Computed values

* KCdBr2Cl (P21/m): r2SCAN+rVV10 electron density of states mass 0.40 m_e, effective density of conduction states at 300 K 6.4e+18 per cm³, distance to the next conduction band 0.74 eV, hole mass 5.1 m_e, hole density of states mass 7.0 m_e, effective density of valence states at 300 K 4.6e+20 per cm³
* CsRb2AlAs2 (Ibam): r2SCAN+rVV10 electron density of states mass 0.21 m_e, effective density of conduction states at 300 K 2.5e+18 per cm³, distance to the next conduction band 1.28 eV, hole mass 0.88 m_e, hole density of states mass 1.2 m_e, effective density of valence states at 300 K 3.1e+19 per cm³
* Fr2RbSbBr6 (Fm-3m): r2SCAN+rVV10 electron density of states mass 1.4 m_e, effective density of conduction states at 300 K 4.1e+19 per cm³, distance to the next conduction band 0.43 eV, hole mass 1.5 m_e, hole density of states mass 3.4 m_e, effective density of valence states at 300 K 1.6e+20 per cm³
* C2HO2Br3 (C2/c): r2SCAN+rVV10 electron density of states mass 4.5 m_e, effective density of conduction states at 300 K 2.4e+20 per cm³, distance to the next conduction band 0.00 eV, hole mass 8.2 m_e, hole density of states mass 13 m_e, effective density of valence states at 300 K 1.2e+21 per cm³
* C12H8MnN6O5 (P-1): r2SCAN+rVV10 electron density of states mass 5.1 m_e, effective density of conduction states at 300 K 2.9e+20 per cm³, distance to the next conduction band of its spin 0.14 eV, hole density of states mass 18 m_e, effective density of valence states at 300 K 1.9e+21 per cm³, distance to the next valence band of its spin 0.13 eV
* CsRb2U2O7 (Cmcm): r2SCAN+U electron density of states mass 31 m_e, effective density of conduction states at 300 K 4.3e+21 per cm³, distance to the next conduction band of its spin 0.00 eV, distance to the conduction bottom of the other spin 0.03 eV, hole density of states mass 29 m_e, effective density of valence states at 300 K 3.9e+21 per cm³
* NaTl2AlBr6 (P-3m1): r2SCAN+rVV10 electron density of states mass 0.68 m_e, effective density of conduction states at 300 K 1.4e+19 per cm³, distance to the next conduction band 0.97 eV, hole mass 1.9 m_e, hole density of states mass 2.1 m_e, effective density of valence states at 300 K 7.4e+19 per cm³
* La4Si2O7Se3 (I41/amd): DFT-r2SCAN electron density of states mass 6.6 m_e, effective density of conduction states at 300 K 4.3e+20 per cm³, distance to the next conduction band 0.00 eV, hole mass 1.5 m_e, hole density of states mass 1.3 m_e, effective density of valence states at 300 K 3.8e+19 per cm³
* RbCaBr2Cl (P4/mbm): r2SCAN+rVV10 electron density of states mass 0.38 m_e, effective density of conduction states at 300 K 6e+18 per cm³, distance to the next conduction band 0.37 eV, hole mass 2.6 m_e, hole density of states mass 5.0 m_e, effective density of valence states at 300 K 2.8e+20 per cm³
* KCuSc2S4 (Cmcm): DFT-r2SCAN electron density of states mass 1.5 m_e, effective density of conduction states at 300 K 4.6e+19 per cm³, distance to the next conduction band 0.00 eV, hole mass 0.77 m_e, hole density of states mass 0.94 m_e, effective density of valence states at 300 K 2.3e+19 per cm³
* LiPoO2Br (P21/m): DFT-r2SCAN electron density of states mass 2.9 m_e, effective density of conduction states at 300 K 1.2e+20 per cm³, distance to the next conduction band 0.54 eV, hole mass 2.5 m_e, hole density of states mass 5.1 m_e, effective density of valence states at 300 K 2.9e+20 per cm³
* C28H20Fe2N4O20Sr (P-1): r2SCAN+rVV10 electron density of states mass 18 m_e, effective density of conduction states at 300 K 1.9e+21 per cm³, distance to the next conduction band of its spin 0.13 eV, hole density of states mass 21 m_e, effective density of valence states at 300 K 2.3e+21 per cm³, distance to the next valence band of its spin 0.04 eV
* BaTcO4Br (C2/m): r2SCAN+rVV10 electron density of states mass 14 m_e, effective density of conduction states at 300 K 1.3e+21 per cm³, distance to the next conduction band 0.00 eV, hole mass 2.2 m_e, hole density of states mass 9.0 m_e, effective density of valence states at 300 K 6.7e+20 per cm³
* TlAgReCl6 (P-31c): r2SCAN+rVV10 electron density of states mass 5.8 m_e, effective density of conduction states at 300 K 3.5e+20 per cm³, distance to the next conduction band of its spin 0.00 eV, hole mass 3.4 m_e, hole density of states mass 3.9 m_e, effective density of valence states at 300 K 1.9e+20 per cm³
* CdGaAlS4 (I-4): DFT-r2SCAN electron density of states mass 0.27 m_e, effective density of conduction states at 300 K 3.5e+18 per cm³, distance to the next conduction band 0.69 eV, hole mass 1.6 m_e, hole density of states mass 3.0 m_e, effective density of valence states at 300 K 1.3e+20 per cm³
* KNbO2F2 (P21/m): DFT-r2SCAN electron density of states mass 5.2 m_e, effective density of conduction states at 300 K 2.9e+20 per cm³, distance to the next conduction band 0.20 eV, hole mass 4.3 m_e, hole density of states mass 7.8 m_e, effective density of valence states at 300 K 5.4e+20 per cm³